We ran r2SCAN on SrMg2Al2N4 [Cm] (300 K) and found that its phonon frequency at 50% of cumulative κ_lat (grain size 100 nm) is 179 cm⁻¹ and its phonon frequency at 90% of cumulative κ_lat (grain size 100 nm) is 407 cm⁻¹.

We ran HSE06 on Li on Zn's site next to interstitial H in zinc-blende ZnSe [F-43m] and found that its (-2/0) charge transition level above the VBM is 2.28 eV and its (-2/0) charge transition level below the CBM is 0.14 eV.